| compound | space group | method | result | experiment |
|---|---|---|---|---|
| monoclinic ordered Sn0.75Ge0.25Se | Pm | r2SCAN+rVV10 shifted to the HSE06 gap | refractive index at 589 nm in a direction 11° from the a axis 4.72; refractive index n_b at 589 nm 5.29; n(589 nm) at 11° from c 5.53 | - |
| tetragonal K3Hg2Cl7 | I4/mmm | r2SCAN+rVV10 shifted to the HSE06 gap | index of refraction at 589 nm for light polarized perpendicular to the c-axis 1.90; c-axis refractive index at 589 nm 1.89 | - |
| orthorhombic Ac2PuO6 | Pnnm | r2SCAN shifted to the HSE06 gap | index of refraction for a-polarized light (589 nm) 1.98; refractive index n_b at 589 nm 1.91; c-axis refractive index at 589 nm 1.93 | - |
| triclinic InPSe3S | P1 | r2SCAN+rVV10 shifted to the HSE06 gap | n(589 nm) at 31° from c 2.68; refractive index at 589 nm in a direction 47° from the a axis 2.78; refractive index at 589 nm in a direction 43° from the a axis 2.79 | - |
| RbAcSnS4 | P21/m | r2SCAN+rVV10 shifted to the HSE06 gap | n(589 nm) at 31° from c 2.20; refractive index n_b at 589 nm 2.24; refractive index at 589 nm in a direction 14° from the a axis 2.29 | - |
| orthorhombic K2Ce2S5 | Cmce | r2SCAN+rVV10 shifted to the HSE06 gap | index of refraction for a-polarized light (589 nm) 2.69; refractive index n_b at 589 nm 3.23; c-axis refractive index at 589 nm 3.24 | - |
| Cs2BaNpO5 | Immm | r2SCAN shifted to the HSE06 gap | index of refraction for a-polarized light (589 nm) 1.90; refractive index n_b at 589 nm 1.95; c-axis refractive index at 589 nm 1.92 | - |
| trigonal Cs2SO3 | P-3m1 | r2SCAN shifted to the HSE06 gap | index of refraction at 589 nm for light polarized perpendicular to the c-axis 1.68; c-axis refractive index at 589 nm 1.63 | - |
| hexagonal rubidium nickel tribromide (RbNiBr3) | P63/mmc | r2SCAN+U+rVV10 shifted to the HSE06 gap | index of refraction at 589 nm for light polarized perpendicular to the c-axis 1.92; c-axis refractive index at 589 nm 1.95 | - |
| triclinic In3WO7 | P1 | r2SCAN+U shifted to the HSE06 gap | n(589 nm) at 22° from c 2.36; refractive index at 589 nm in a direction 25° from the b axis 2.38; refractive index at 589 nm in a direction 6° from the a axis 2.51 | - |
| orthorhombic YAgO2 | Pnma | r2SCAN shifted to the HSE06 gap | index of refraction for a-polarized light (589 nm) 2.29; refractive index n_b at 589 nm 2.27; c-axis refractive index at 589 nm 2.21 | - |
| trigonal LaCr(PO4)2 | P-3 | r2SCAN+U shifted to the HSE06 gap | index of refraction at 589 nm for light polarized perpendicular to the c-axis 1.81; c-axis refractive index at 589 nm 1.84 | - |
| triclinic C18H15NO2 | P-1 | r2SCAN+rVV10 shifted to the HSE06 gap | n(589 nm) at 37° from c 1.64; refractive index at 589 nm in a direction 17° from the a axis 1.95; refractive index at 589 nm in a direction 16° from the b axis 2.12 | - |
| SrCaMgSbP | Cmc21 | r2SCAN+rVV10 shifted to the HSE06 gap | index of refraction for a-polarized light (589 nm) 3.25; refractive index n_b at 589 nm 3.38; c-axis refractive index at 589 nm 3.44 | - |
| triclinic C30H36B2O4 | P-1 | r2SCAN+rVV10 shifted to the HSE06 gap | refractive index at 589 nm in a direction 47° from the a axis 1.57; n(589 nm) at 39° from c 1.83; refractive index at 589 nm in a direction 45° from the a axis 1.99 | - |
| monoclinic MgV2I6 | C2/m | r2SCAN+U+rVV10 shifted to the HSE06 gap | n(589 nm) at 35° from c 2.11; refractive index at 589 nm in a direction 49° from the a axis 2.18; refractive index n_b at 589 nm 2.18 | - |
| monoclinic Rb2WBr4Cl2 | C2/m | r2SCAN+U+rVV10 shifted to the HSE06 gap | refractive index at 589 nm in a direction 23° from the a axis 2.11; refractive index at 589 nm in a direction 21° from the b axis 2.16; n(589 nm) at 11° from c 2.21 | - |
| AgInTe2 | I-42d | r2SCAN+rVV10 shifted to the HSE06 gap | index of refraction at 589 nm for light polarized perpendicular to the c-axis 3.58; c-axis refractive index at 589 nm 3.55 | refractive index = 3.4 (chalcopyrite) |
| monoclinic PuO(AsO4) | C2/c | r2SCAN shifted to the HSE06 gap | refractive index n_b at 589 nm 1.97; RI at 589 nm (almost normal to the bc plane) 1.98; n(589 nm) at 3° from c 2.23 | - |
| monoclinic USbSe4 | C2/m | r2SCAN+rVV10 shifted to the HSE06 gap | RI at 589 nm (almost normal to the bc plane) 3.12; refractive index at 589 nm in a direction 7° from the b axis 4.20; n(589 nm) at 9° from c 4.33 | - |
| orthorhombic Y2CuScTe5 | Cmc21 | r2SCAN+rVV10 shifted to the HSE06 gap | index of refraction for a-polarized light (589 nm) 3.77; refractive index n_b at 589 nm 4.04; c-axis refractive index at 589 nm 4.23 | - |
| orthorhombic copper(II) nitrate (Cu(NO3)2) | Pmn21 | r2SCAN shifted to the HSE06 gap | index of refraction for a-polarized light (589 nm) 1.74; refractive index n_b at 589 nm 1.63; c-axis refractive index at 589 nm 1.74 | Cu(NO3)2 (phase not stated): refractive index = 1.734 (at 589 nm, greatest principal value), refractive index = 1.719 (at 589 nm, middle principal value) |
| rhombohedral Zn2(BO3)Cl | R-3c | r2SCAN shifted to the HSE06 gap | index of refraction at 589 nm for light polarized perpendicular to the c-axis 1.57; c-axis refractive index at 589 nm 1.62 | - |
| orthorhombic BiInSn2S5 | Cmc21 | r2SCAN shifted to the HSE06 gap + spin-orbit coupling | index of refraction for a-polarized light (589 nm) 4.40; refractive index n_b at 589 nm 3.85; c-axis refractive index at 589 nm 4.42 | - |
| monoclinic Rb3Co2F9 | C2 | r2SCAN+U shifted to the HSE06 gap | c-axis refractive index at 589 nm 1.56; refractive index n_b at 589 nm 1.57; index of refraction for a-polarized light (589 nm) 1.57 | - |